rhombohedral MgMn₄O₈ (R3̄m) | r²SCAN+U shifted to the HSE06 gap | calculated onset above band gap 0.79 eV | onset of direct absorption at 10 per μm 3.83 eV | direct absorption at 589 nm 0.00 per μm | efficiency of an ideal solar cell 0.5 μm thick by direct absorption 3.7 %
ZrSSe on SiH | r²SCAN+rVV10 with HSE06 band edges (remark: unreliable, as it has next to no gap; this method failed a lab check: barrier for holes) | hole barrier from the lower sheet into the upper 0.764 eV
LaAuBi (R-3m) | r²SCAN+rVV10 | resistivity times mean free path along worst axis 39.4 ×10⁻¹⁶ Ω m²
orthorhombic NbMoMn₃P₅ (Pnnm) | r²SCAN+rVV10 | largest atomic moment 3.33 μB | magnetisation 0.00 T | size of the spin polarisation at Fermi level 0.00 % | lead of parallel spins over the best other order -26 meV per magnetic atom
orthorhombic Cu₂MnSnS₄ (Aem2) | r²SCAN | density 4.353 g/cm³ | mean distance to the nearest neighbour 2.307 Å | lattice constant a 7.702 Å | lattice constant b 7.851 Å | lattice constant c 10.83 Å | mean distance from the Mn site to its 4 nearest neighbours 2.412 Å [measured: Cu2MnSnS4 (tetragonal, I-42m): density = 4.32 g/cm³ (X-ray density)]
KF(100) deposited on CsS(010), lattice match 2 | r²SCAN+rVV10 with HSE06 band edges | valence offset (film less substrate) -4.43 eV | conduction offset (film less substrate) 1.26 eV
tetragonal Cu₂InGaS₄ (I4̄2m) | r²SCAN | bulk modulus 80 GPa
rhombohedral InGa₄P₂As₃ (R3m), pressure: 2 GPa | r²SCAN | calculated band gap 1.2 eV
orthorhombic CuGeON (Pmc2₁), at a temperature of 300 K | r²SCAN | lattice thermal conductivity (a) 28 W/(m K) | lattice thermal conductivity (b) 22 W/(m K) | lattice thermal conductivity (c) 24 W/(m K)
rhombohedral Sr₂Ca(AsO₄)₂ (R3̄m), electrons in the conduction band | HSE06+SOC | highest power factor over relaxation time (300 K) 2.7 ×10¹⁰ W/(m K² s) | highest power factor over relaxation time (600 K) 7.3 ×10¹⁰ W/(m K² s) | highest power factor over relaxation time (900 K) 13 ×10¹⁰ W/(m K² s)
glassy Se-Te-As (7 at.% Te and 6 at.% As, balance Se) | r²SCAN+rVV10 (remark: a learned potential made the glass; this method failed its lab check; its conductivities tend to be low) | Allen-Feldman thermal conductivity (600 K) 0.128 W/(m K)
monoclinic Fe₂SnBr₈ (C2/m) | r²SCAN+U+rVV10 | mean electron effective mass 11.00 electron masses
SrRhIrSi2 (I-4m2) | r²SCAN | states at Fermi level with spin-orbit coupling 0.24 per eV per atom
Pb₃Cu on an a-ZrO₂ substrate | r²SCAN (remark: a learned potential made the glass) | work function of the parted electrode 3.887 eV | unrelaxed work of separation 0.221 J/m²
MgTiSn4 (I4/mcm), 119Sn Mössbauer spectrum | r²SCAN | isomer shift against CaSnO3 or SnO2 (Sn) 2.33 mm/s | quadrupole splitting (Sn) 1.86 mm/s | field gradient Vzz (Sn) -22.0 ×10²¹ V/m² | field gradient's asymmetry (Sn) 0.36
monoclinic SrTa₂O₆ (C2/m) | r²SCAN | distance to the next valence band 0.13 eV
CSiGe2 (Pmm2) | r²SCAN | density of states within about 0.2 eV of the Fermi level 0.205 states/eV per atom | mean Fermi velocity 9.462 10⁵ m/s
Ba2ZnAsBi (P21/m) | HSE06 | volume 36 Å³ per atom
orthorhombic Hf₆VZn₅ (010) surface (Cmmm), 6.9 Å thick | r²SCAN | density of states within about 0.2 eV of the Fermi level 0.649 states/eV per atom | spin polarisation near the Fermi level 12.29 % | largest spin moment on one atom 1.262 μB
tetragonal Rb₂SeF₄Br₂ (I4/mmm), Ba on the Rb site (Ba_Rb), site fraction 1/8 | SevenNet-0+D3(BJ) (machine-learned potential) | substitution energy -3.5 eV
Bi₂TeO₆(010) deposited on ZnAl₂Se₄(100), lattice match 2 | r²SCAN+rVV10 with HSE06 band edges | valence offset (film less substrate) -1.27 eV | conduction offset (film less substrate) -1.53 eV
rhombohedral CdIn₄P₄Se (R3m), Cd vacancy (V_Cd) | r²SCAN+rVV10 with HSE06 band edges (remark: further charges may be stable) | zero phonon line (electron capture at charge -1) 0.58 eV | relaxation energy (electron capture at charge -1) 0.40 eV | mean phonon energy (electron capture at charge -1) 16 meV | lower bound on the Huang Rhys factor (electron capture at charge -1) 25.7 | classical barrier to nonradiative capture (electron capture at charge -1) 0.02 eV
tetragonal CrIrPt₂ (P4/mmm) | r²SCAN | states at the Fermi level 1.06 per eV per atom
ZrSi₂(010)/Fe₂O₃(011̄2) | r²SCAN+rVV10 (remark: this method failed a lab check: work of separation) | work of separation 3.03 J/m²